DFT results

PrNdS2F2 [P4mm]; r2SCAN shifted to the HSE06 gap (remark: 4f levels left out); calculated optical absorption onset relative to Eg 0.48 eV; E_onset (direct absorption, α = 10/μm) 4.54 eV; direct-transition absorption coefficient α(589 nm) 0.00 per μm; ideal solar cell efficiency for a 0.5 μm thick absorber with direct absorption only 9.5 %